DFT-PBEsol predicts that Al4CuIr2 [R-3m] has a unit cell volume (hexagonal axes, Z = 3) of 305.7 Å³. PET-OMat-S (machine-learned potential) gives ScSr2VO6 [P4/mmm] a unit cell volume (10 atoms) of 128.4 Å³ and a volume per atom of 12.84 Å³. DFT-PBE predicts that SnHfCaBaO6 [I-4] has a unit cell volume (Z = 2) of 277.9 Å³. DFT-r2SCAN gives Zr3Cu4Ge2 [P-62m] a unit cell volume of 142.3 Å³ and a number of formula units Z of 1. PET-MAD-S 1.6+D3(BJ) (machine-learned potential) predicts that C6H8F4Hg2N2 [P-1] has a unit cell volume (22 atoms) of 217.9 Å³. DFT-r2SCAN gives Au2Ag5 [I4/mmm] a unit cell volume (14 atoms) of 242.9 Å³ and a volume per atom of 17.35 Å³. DFT-PBEsol predicts that L12 zirconium trialuminide [Pm-3m] has a unit cell volume of 67.58 Å³, a number of atoms in the cell of 4 and a volume per atom of 16.89 Å³. DFT-PBEsol predicts that Pb4ZnS3Se2 [I4/mmm] has a unit cell volume of 511.5 Å³ and a number of atoms in the cell of 20.